Simulation summary

ScInCO (R-3m) by LDA (remark: doubtful: it includes the strain energy of another functional's geometry) -> E_f -1.23 eV atom⁻¹
Sr2GaSbO6 (I4/m), holes by r2SCAN with spin–orbit coupling -> Seebeck coefficient (1e+18 cm⁻³ doping, 600 K) 792 uV/K, Seebeck coefficient (1e+19 cm⁻³ doping, 600 K) 593 uV/K, Seebeck coefficient (1e+20 cm⁻³ doping, 600 K) 395 uV/K, Seebeck coefficient (1e+21 cm⁻³ doping, 600 K) 199 uV/K
Sc4PdAu5 (P4/mmm) by r²SCAN -> median-to-maximum ratio of the plasma frequencies along the three principal axes 1, solar absorptance of a flat surface 49 %, color coordinate difference a* − b* 4.0
SrMg2Bi2 (I4/mmm) by r2SCAN+rVV10 -> conduction-band effective mass 0.31 m_0
Bi2MgO5 (Cmcm) by r²SCAN -> width of the photon-energy range with hyperbolic dispersion 1.00 eV, mean imaginary dielectric constant ε₂ due to interband transitions at wavelengths of 800 to 2500 nm 1.5
AgGaSe2 (110) (I-42d)/Li2CN2 (100) (I4/mmm) by r2SCAN+rVV10 with HSE06 band edges -> VBO (film − the substrate) 0.73 eV, CBO (film − the substrate) -2.80 eV
MgSc2S4 (Fd-3m), neutral S vacancy, S-rich by r²SCAN -> unrelaxed defect formation energy 4.89 eV, Δμ_tot 0.0 μ_B
RbScS2 (P-3m1) by HSE06 -> calculated smallest direct gap 3.215 eV